Formula & Space group & Method & Result \\
\hline
thallium copper sulfide (TlCu3S2) & P-3m1 & r2SCAN meta-GGA & unit cell volume (6 atoms) 138.6 Å³; volume per atom 23.09 Å³ \\
La2ThSi3O11 & Pn-3 & r2SCAN meta-GGA & unit cell volume (68 atoms) 731.0 Å³ \\